HfZr2Si2 in P4/mbm, (211) surface | r2SCAN meta-GGA | r²SCAN adsorption energy E_ads of molecularly adsorbed CH4 -0.49 eV